Calculated properties

Crystal & Space group & Functional & Formation energy [eV/atom] \\
\hline
Sr3Zn3In2 & Cmcm & DFT (r2SCAN) & -0.38 \\